Calculated properties

Within HSE06, monoclinic C4H14Br4N2Pd (P21/c, #14) is found to have a calculated least direct gap of 2.34 eV and a calculated band gap with spin-orbit coupling of 2.29 eV.